Computed values

Calculations on intermetallic PdInSn2 [P21/m, No. 11] with r²SCAN yield an interband ε2 (3 eV) of 12 and an interband ε2 (5 eV) of 5.5.
With r²SCAN, we obtain for intermetallic Mg2Zn7 [R-3m, No. 166] an interband ε2 (3 eV) of 13 and an interband ε2 (5 eV) of 2.1.
With r²SCAN, we obtain for the barium magnesium indium germanide Ba2Mg3InGe4 [P-4m2, No. 115] an interband ε2 (0.5 eV) of 6.9, an interband ε2 (0.75 eV) of 8.3, an interband ε2 (1 eV) of 7.5, an interband ε2 (1.25 eV) of 8.4, an interband ε2 (1.5 eV) of 8.3 and an interband ε2 (2 eV) of 16.
Calculations on the strontium copper gold antimonide Sr2Cu4AuSb3 [P-4m2, No. 115] with r²SCAN yield an interband ε2 (3 eV) of 12 and an interband ε2 (5 eV) of 7.1.
With r²SCAN, we obtain for intermetallic Nb3Ru3Pd2 [Pmmm, No. 47] an interband ε2 (3 eV) of 25 and an interband ε2 (5 eV) of 12.
Calculations on Heusler Au2MnIn with r²SCAN yield an interband ε2 (3 eV) of 8.6 and an interband ε2 (5 eV) of 5.9.
Calculations on Sn3AsP2 [I4/mmm] with r²SCAN yield an interband ε2 (3 eV) of 20 and an interband ε2 (5 eV) of 3.3.
With r²SCAN, we obtain for the yttrium palladium telluride YPd7Te2 [I4/mmm, No. 139] an interband ε2 (3 eV) of 11 and an interband ε2 (5 eV) of 7.5.
With r²SCAN, we obtain for La5Si3C [P63/mcm, No. 193] an interband ε2 (3 eV) of 13 and an interband ε2 (5 eV) of 9.4.
With r²SCAN, we obtain for intermetallic YMg6Zr [P-6m2, No. 187] an interband ε2 (3 eV) of 9.5 and an interband ε2 (5 eV) of 6.4.
With r2SCAN+rVV10, we obtain for the barium platinum bismuth nitride Ba2PtBiN [P4/mmm, No. 123] an interband ε2 (3 eV) of 8.9 and an interband ε2 (5 eV) of 6.7.
With r²SCAN, we obtain for the calcium iridium gallium phosphide Ca2Ir4GaP3 [P-4m2, No. 115] an interband ε2 (3 eV) of 11 and an interband ε2 (5 eV) of 8.0.
Calculations on Mg4SnBi [C2/m] with r²SCAN yield an interband ε2 (0.5 eV) of 21, an interband ε2 (0.75 eV) of 8.8, an interband ε2 (1 eV) of 4.2, an interband ε2 (1.25 eV) of 4.1, an interband ε2 (1.5 eV) of 5.6 and an interband ε2 (2 eV) of 12.
Calculations on the lanthanum platinum silicide La3Pt3Si7 [Amm2, No. 38] with r²SCAN yield an interband ε2 (3 eV) of 14 and an interband ε2 (5 eV) of 8.3.
Calculations on intermetallic NbCrMn4 [F-43m, No. 216] with r²SCAN yield an interband ε2 (0.5 eV) of 109, an interband ε2 (0.75 eV) of 57, an interband ε2 (1 eV) of 48, an interband ε2 (1.25 eV) of 48, an interband ε2 (1.5 eV) of 37 and an interband ε2 (2 eV) of 26.
Calculations on intermetallic ZrPd5In4 [P4/mmm, No. 123] with r²SCAN yield an interband ε2 (0.5 eV) of 62, an interband ε2 (0.75 eV) of 47, an interband ε2 (1 eV) of 35, an interband ε2 (1.25 eV) of 23, an interband ε2 (1.5 eV) of 19 and an interband ε2 (2 eV) of 10.